Computed values

- CuGaTeS (space group Cc): a photovoltaic cell's simulation (drift-diffusion, with HSE06's gap and AMSET on r2SCAN's bands) laser power converter efficiency at a wavelength of 450 nm 42.0 %, FF (laser, λ = 450 nm) 86 %, Isc per watt of incident laser power at 450 nm 362 mA/W, open-circuit voltage under 450 nm laser illumination 1.34 V